First-principles data

crystal	symmetry	case	theory	result
BiGa3(BO3)4	R32	holes	HSE06 with spin–orbit coupling	Seebeck coefficient at 300 K and a carrier concentration of 1e+18 cm⁻³ 621 μV/K; Seebeck coefficient at 300 K and a carrier concentration of 1e+19 cm⁻³ 424 μV/K; Seebeck coefficient at 300 K and a carrier concentration of 1e+20 cm⁻³ 233 μV/K; Seebeck coefficient at 300 K and a carrier concentration of 1e+21 cm⁻³ 84 μV/K
C$_{11}$H$_{11}$Cl$_4$N$_3$OPd	P$\bar{1}$, no. 2	-	r2SCAN+rVV10	average atomic basin volume of palladium from Bader analysis 17.5 Å3; average atomic basin volume of carbon from Bader analysis 9.2 Å3; average atomic basin volume of oxygen from Bader analysis 17.1 Å3; average atomic basin volume of nitrogen from Bader analysis 13.3 Å3; average atomic basin volume of hydrogen from Bader analysis 4.6 Å3; average atomic basin volume of chlorine from Bader analysis 30.2 Å3
CrAsO4	Pnma	-	r2SCAN+U	μ$_{0M}$ 0.52 T
Ca$_2$VO$_4$Cl	Pbcm, no. 57	vanadium-on-calcium antisite, site 4d at 0.36 0.53 0.25	r2SCAN with HSE06 band edges	(+3/+2) defect level below the bottom of the conduction band 4.59 eV; (+2/+1) defect level above the top of the valence band 1.38 eV; (+2/+1) defect level below the bottom of the conduction band 3.55 eV; (+1/0) defect level above the top of the valence band 2.86 eV; (+1/0) defect level below the bottom of the conduction band 2.07 eV
WReS$_4$	Pmmn, no. 59	two-dimensional crystal, 3 layers	r2SCAN+rVV10	energy of cleavage 0.43 J/m2
VFe$_{14}$Ir	Cmmm, no. 65	-	r2SCAN with spin–orbit coupling	spin part of the magnetisation 2.13 T
CaY3Ni8	R3m	-	r²SCAN	modulus of rigidity 44.9 GPa; Young's modulus 120 GPa; Poisson's ratio σ 0.34; ρ$_{calc}$ 7.15 g cm⁻³; K 122 GPa; universal anisotropy 0.26
KLiSe	P4/nmm, no. 129	-	GGA-PBEsol	G$_H$ 16.24 GPa; Young's modulus (Voigt–Reuss–Hill average) 40.38 GPa; c$_{11}$ 53.05 GPa; c$_{12}$ 10.16 GPa; c$_{13}$ 17.60 GPa